Computed values

Crystal & Space group & Theory & Result \\
\hline
InGaAlP3 & Cm & r²SCAN & conventional cell volume 263.8 Å³; number of atoms in the cell 12; volume per atom 21.99 Å³ \\
GaAl3N3As & Amm2 & r²SCAN & conventional cell volume 210.4 Å³; number of atoms in the cell 16 \\
ScBeNaTe$_3$ & Cmcm, no. 63 & r²SCAN+rVV10 & conventional cell volume (24 atoms) 644.2 Å³ \\
AlInCl$_6$ & C2, no. 5 & LDA & conventional cell volume 363.9 Å³; number of formula units Z 2; volume per atom 22.74 Å³ \\
ThNi2 & Fd-3m & r²SCAN & conventional cell volume (Z = 8) 385.6 Å³ \\
Ta2BC & Cmcm & r²SCAN & conventional cell volume 181.1 Å³; number of formula units Z 4 \\
TaHfGe & I4/mmm, no. 139 & r²SCAN & conventional cell volume 218.6 Å³; number of formula units Z 4; volume per atom 18.22 Å³ \\
BiLi$_5$O$_5$ & C2/m, no. 12 & GGA-PBEsol & conventional cell volume 232.1 Å³; number of formula units Z 2 \\